Calculated properties

r²SCAN gives orthorhombic BeInPO4 (Pna21) a mh* (∥ c) of 0.71 m_e, a b-axis hole mass mh,b of 2.1 m_e and an a-axis hole mass mh,a of 2.3 m_e.
r2SCAN+rVV10 predicts that monoclinic Cs2Ce2SnS6 (C2/m) has an a-axis hole mass mh,a of 2.6 m_e and a b-axis hole mass mh,b of 3.2 m_e.
r2SCAN+rVV10 gives hexagonal K2Na4BiSb (P-6m2) an ab-plane hole mass of 0.92 m_e and a mh* (∥ c) of 1.2 m_e.
r²SCAN predicts that monoclinic Pr2W2O9 (P21/c) has an effective hole mass along a direction tilted 17° from the c axis of 2.4 m_e, a hole effective mass at 17° from the normal to the bc plane of 12 m_e and a b-axis hole mass mh,b of 23 m_e.
r²SCAN predicts that K4MgU3N8 (R-3m) has an ab-plane hole mass of 3.5 m_e.
r2SCAN+rVV10 predicts that C4H8ClNO2S (P21/c) has an a-axis hole mass mh,a of 2.1 m_e and a b-axis hole mass mh,b of 36 m_e.
r2SCAN+rVV10 gives Ba2MgHfSe5 (Cmc21) a b-axis hole mass mh,b of 1.0 m_e, a mh* (∥ c) of 1.5 m_e and an a-axis hole mass mh,a of 2.1 m_e.
r²SCAN predicts that triclinic Bi2AuNpO8 (P-1) has a hole effective mass at 22° from the b axis of 1.1 m_e, a hole mass mh at 19 degrees from [011] of 1.5 m_e and a hole effective mass at 17° from the normal to the bc plane of 3.5 m_e.
r2SCAN+rVV10 predicts that SrIn2As2 (P2/m) has a hole effective mass perpendicular to the bc plane of 0.24 m_e, a b-axis hole mass mh,b of 0.71 m_e and a mh* (∥ c) of 2.4 m_e.
r²SCAN predicts that rhombohedral Na3Ho3HfS8 (R-3m) has an ab-plane hole mass of 0.62 m_e and a mh* (∥ c) of 5.7 m_e.
r2SCAN+U+rVV10 gives monoclinic TlMnAuCl6 (C2) a hole mass mh at 8 degrees from [10−1] of 1.9 m_e, a b-axis hole mass mh,b of 2.0 m_e and a hole mass mh at 8 degrees from [101] of 15 m_e.
r2SCAN+U predicts that Bi4Mn3ScO12 (C2) has a hole effective mass at 2° from the a axis of 1.5 m_e, a b-axis hole mass mh,b of 3.4 m_e and a hole mass 2° off the ab-plane normal of 8.8 m_e.
r2SCAN+rVV10 predicts that AgInTeS (Cc) has a hole mass 3° off the ab-plane normal of 0.32 m_e, a hole effective mass at 3° from the a axis of 0.87 m_e and a b-axis hole mass mh,b of 0.88 m_e.
r²SCAN predicts that monoclinic Sr2P7Br (P21/m) has a b-axis hole mass mh,b of 0.23 m_e, an a-axis hole mass mh,a of 10 m_e and an out-of-plane hole effective mass (⊥ ab) of 17 m_e.
r2SCAN+U gives triclinic CaVF6 (P-1) a hole mass mh at 13 degrees from [1−1−1] of 11 m_e, a hole mass mh at 17 degrees from [1−11] of 32 m_e and a hole mass mh at 11 degrees from [11−1] of 46 m_e.
r2SCAN+rVV10 gives rhombohedral GeSbTe3 (R-3) an ab-plane hole mass of 0.49 m_e and a mh* (∥ c) of 0.39 m_e.
r²SCAN predicts that trigonal CaIrAsO6 (P-31c) has an ab-plane hole mass of 0.93 m_e.
r²SCAN predicts that CsAsP2O8 (P-3) has an ab-plane hole mass of 5.2 m_e and a mh* (∥ c) of 2.6 m_e.
r²SCAN gives rhombohedral LiDyS2 (R-3m) an ab-plane hole mass of 2.2 m_e and a mh* (∥ c) of 0.45 m_e.
r2SCAN+U predicts that Sr2CoNpO6 (P21/c) has a b-axis hole mass mh,b of 7.0 m_e, a hole mass mh at 23 degrees from [101] of 8.0 m_e and a hole mass mh at 12 degrees from [10−1] of 14 m_e.
r2SCAN+rVV10 gives rhombohedral Na3Sc3UTe8 (R-3m) an ab-plane hole mass of 0.56 m_e and a mh* (∥ c) of 9.0 m_e.
r2SCAN+rVV10 predicts that monoclinic mercury(II) hydroxide nitrate (P21/c) has a hole effective mass at 5° from the normal to the bc plane of 4.2 m_e, a b-axis hole mass mh,b of 15 m_e and an effective hole mass along a direction tilted 5° from the c axis of 32 m_e.
r²SCAN gives rhombohedral Na4ZnU3N8 (R-3m) an ab-plane hole mass of 1.2 m_e and a mh* (∥ c) of 6.1 m_e.
r²SCAN predicts that monoclinic Na2Rh2GeO6 (C2/m) has a b-axis hole mass mh,b of 3.4 m_e and a hole effective mass at 2° from the a axis of 5.7 m_e.
r2SCAN+U gives monoclinic NiV(PO4)2 (P21/m) a b-axis hole mass mh,b of 2.9 m_e.
r2SCAN+rVV10 predicts that orthorhombic La3TiSe6 (Cmc21) has a mh* (∥ c) of 9.6 m_e, an a-axis hole mass mh,a of 33 m_e and a b-axis hole mass mh,b of 41 m_e.
r2SCAN+rVV10 gives CsCeS3 (C2/m) a b-axis hole mass mh,b of 1.9 m_e and a hole effective mass at 3° from the a axis of 13 m_e.
r2SCAN+rVV10 predicts that trigonal FrK2I3 (P-3m1) has an ab-plane hole mass of 2.9 m_e and a mh* (∥ c) of 2.7 m_e.
r²SCAN gives orthorhombic AgScF5 (Immm) an a-axis hole mass mh,a of 1.1 m_e and a b-axis hole mass mh,b of 4.0 m_e.
r2SCAN+rVV10 gives triclinic C26H26S2 (P-1) a hole effective mass at 2° from the a axis of 1.1 m_e and a hole effective mass mh* at 2° from the b* axis of 5.7 m_e.
r2SCAN+U gives monoclinic Fe2(SeO3)3·H2O (P21/c) a b-axis hole mass mh,b of 3.9 m_e, an effective hole mass along a direction tilted 5° from the c axis of 8.5 m_e and a hole effective mass at 5° from the normal to the bc plane of 8.8 m_e.
r²SCAN gives tetragonal NaLiS (P4/nmm) an ab-plane hole mass of 0.86 m_e and a mh* (∥ c) of 4.0 m_e.